compound & space group & case & theory & Seebeck coefficient at 300 K (doping 1e+18 per cm³) [μV/K] & Seebeck coefficient at 300 K (doping 1e+19 per cm³) [μV/K] & Seebeck coefficient at 300 K (doping 1e+20 per cm³) [μV/K] & Seebeck coefficient at 300 K (doping 1e+21 per cm³) [μV/K] \\
\hline
YTaO$_4$ & P2$_1$/c, #14 & negative charge carriers (e⁻) & HSE06 + SOC & -528 & -333 & -156 & -29 \\
MgAl$_2$S$_4$ & Pnma, #62 & holes & r2SCAN + SOC & 671 & 473 & 278 & 108 \\